First-principles data

* Fe(OH)2F [Cc]: r²SCAN+U unit cell volume 215.5 Å³, number of atoms in the cell 24, volume per atom 8.980 Å³
* orthorhombic Ge2CN4 [Aea2, no. 41]: PET-OMAD-S (machine-learned potential) conventional cell volume (Z = 4) 415.2 Å³
* tetragonal intermetallic Ca4PtAu [P4/mmm, no. 123]: PET-OMat-S (machine-learned potential) volume of the unit cell (Z = 1) 180.3 Å³
* tetragonal intermetallic TiMn2In [P4/mmm, no. 123]: MACE-MPA-0 (machine-learned potential) unit cell volume (Z = 1) 62.47 Å³, volume per atom 15.62 Å³
* tetragonal intermetallic ScRhZn [I4mm, no. 107]: DFT (r2SCAN) volume of the conventional unit cell (6 atoms) 95.52 Å³
* monoclinic Nb5C4 (niobium carbide) [C2/m, no. 12]: DFT (r2SCAN) unit cell volume 222.3 Å³, number of formula units Z 2, volume per atom 12.35 Å³
* rhombohedral CsK2Au3Sb2 (cesium potassium gold antimonide) [R-3m, no. 166]: r²SCAN+rVV10 unit cell volume (hexagonal axes, Z = 3) 746.2 Å³
* tetragonal MgC2 (magnesium carbide) [I4/mmm, no. 139]: DFT (r2SCAN) unit cell volume (Z = 2) 73.06 Å³
* orthorhombic Ni4SiGe3 [Pmn21, no. 31]: DFT (r2SCAN) volume of the conventional unit cell 207.0 Å³, number of atoms in the cell 16, volume per atom 12.94 Å³
* tetragonal Cu2Au2O3 (copper gold oxide) [I41/amd, no. 141]: DFT (r2SCAN) volume of the unit cell 372.7 Å³, number of atoms in the cell 28
* trigonal CaMgW2N4 (calcium magnesium tungsten nitride) [P-3m1, no. 164]: r²SCAN+rVV10 cell volume V (Z = 1) 82.88 Å³
* orthorhombic Hf2TiC3 (hafnium titanium carbide) [Cmmm, no. 65]: DFT-PBEsol unit-cell volume (24 atoms) 276.5 Å³, volume per atom 11.52 Å³